Calculated properties

Y₃RuAl₃Sn₂ (space group No. 189), 99Ru Mössbauer spectrum by r2SCAN meta-GGA => isomer shift at Ru nuclei with respect to a metallic Ru absorber -0.22 mm/s, Ru Mössbauer quadrupole coupling constant e²qQ 0.01 mm/s, principal EFG component V_zz at the Ru site 0.084 ×10²¹ V/m², (V_xx − V_yy)/V_zz at the Ru site 0.00
Dy2Ru2O7 (space group Fd-3m), 99Ru Mössbauer spectrum by r2SCAN meta-GGA => isomer shift at Ru nuclei with respect to a metallic Ru absorber -0.25 mm/s, Ru Mössbauer quadrupole coupling constant e²qQ -1.21 mm/s, principal EFG component V_zz at the Ru site -15.6 ×10²¹ V/m², (V_xx − V_yy)/V_zz at the Ru site 0.04
YTiRu₂ (space group No. 123), 99Ru Mössbauer spectrum by r2SCAN meta-GGA => isomer shift at Ru nuclei with respect to a metallic Ru absorber -0.07 mm/s, Ru Mössbauer quadrupole coupling constant e²qQ 0.16 mm/s, principal EFG component V_zz at the Ru site 2.07 ×10²¹ V/m², (V_xx − V_yy)/V_zz at the Ru site 0.00
TiMnRuSb (space group No. 216), 99Ru Mössbauer spectrum by r2SCAN meta-GGA => isomer shift at Ru nuclei with respect to a metallic Ru absorber -0.45 mm/s, Ru Mössbauer quadrupole coupling constant e²qQ 0.00 mm/s
Ca2RuRhGe2 (space group P-4m2), 99Ru Mössbauer spectrum by r2SCAN meta-GGA => isomer shift at Ru nuclei with respect to a metallic Ru absorber -0.44 mm/s, Ru Mössbauer quadrupole coupling constant e²qQ 0.26 mm/s, principal EFG component V_zz at the Ru site 3.33 ×10²¹ V/m², (V_xx − V_yy)/V_zz at the Ru site 0.00
Ru₂HfIn (space group No. 225), 99Ru Mössbauer spectrum by r2SCAN meta-GGA => isomer shift at Ru nuclei with respect to a metallic Ru absorber -0.47 mm/s, Ru Mössbauer quadrupole coupling constant e²qQ 0.00 mm/s
Sc₃RuAl₃Sn₂ (space group No. 189), 99Ru Mössbauer spectrum by r2SCAN meta-GGA => isomer shift at Ru nuclei with respect to a metallic Ru absorber -0.14 mm/s, Ru Mössbauer quadrupole coupling constant e²qQ -0.04 mm/s, principal EFG component V_zz at the Ru site -0.52 ×10²¹ V/m², (V_xx − V_yy)/V_zz at the Ru site 0.00